Zr$_{2}$PtAg in P4/mmm / RPBE / conventional cell volume (4 atoms): 80.01 Å³
Sr4Mg in I4/m / r²SCAN / volume of the unit cell: 490.8 Å³ / number of formula units Z: 2